DFT results

| Crystal | Method | Computed band gap by G0W0, before the exciton [eV] |
|---|---|---|
| trirutile MgTa2O6 | G0W0 from r2SCAN, before the exciton | 4.85 |